First-principles data

Crystal; Symmetry; System; Theory; Remark; Workfunction [eV]
IrNi2; I4/mmm; (001) surface, slab thickness = 5.1 Å; DFT (PBEsol); -; 4.99
spinel-type Fe2AlO4; -; (111) surface, top layer Fe, then Al; r2SCAN meta-GGA; -; 3.02
TiVPtSe6; Cm; 2D sheet, 1L; HSE06+D3(BJ); doubtful: the run may have ended in a false, metastable or unconverged electronic or spin state; 5.68
TaZn2; Fd-3m; (211) surface; r2SCAN+rVV10; -; 4.12
Zn3Al; P4/mmm; (110) surface, slab thickness = 5.9 Å; DFT (PBEsol); -; 4.47
TaPtSe3Te; Cm; sheet, 3 layers; DFT-LDA; doubtful; 4.58
NiCu4Al2; Cm; (010) surface, 3.6 Å film; DFT (PBEsol); -; 4.49
Na2Mn2GaTe5; C2; (100) surface; r2SCAN meta-GGA; -; 5.14
Ca2Pt6B; Fm-3m; (100) surface, top layer Ca2Pt2, then Pt4B; r2SCAN meta-GGA; -; 3.55
Fe13Ge3; Pm-3m; (111) surface, top layer a half layer of Fe, then FeGe3; r2SCAN meta-GGA; -; 4.21
Sc6FeSe2; P-62m; (10-10) surface, slab thickness = 19.0 Å; DFT (PBEsol); -; 3.16
La4InGa2; R-3m; (10-11) surface, slab thickness = 13.4 Å; mBEEF; -; 2.70
La2Ni3; Cmce; (001) surface, ending in La over 2 Ni; r2SCAN meta-GGA; -; 2.10
Ca5MgZn2; I4/mcm; (001) surface, top layer a half layer of Mg, then 2 Ca; r2SCAN meta-GGA; -; 3.05
Ca5Cu2; C2/c; (111) surface; r2SCAN meta-GGA; -; 2.70
MgCuS2; P3m1; (11-20) surface, slab thickness = 7.6 Å; MGGAC; -; 5.96